Computed values

| Crystal | Symmetry | Functional | Result |
|---|---|---|---|
| tetragonal NbPd<sub>2</sub>Al | P4/mmm | LDA | volume of the unit cell 57.97 Å³; number of formula units Z 1 |
| hexagonal Mn<sub>3</sub>Sn | P6<sub>3</sub>/mmc | r2SCAN | volume of the unit cell 134.5 Å³; number of formula units Z 2 |
| CsKMg2Sb2 | P4mm | r2SCAN | volume of the unit cell 210.4 Å³; number of formula units Z 1 |
| orthorhombic Be<sub>2</sub>SiON<sub>2</sub> | Cmc2<sub>1</sub> | r2SCAN | volume of the unit cell (24 atoms) 192.2 Å³ |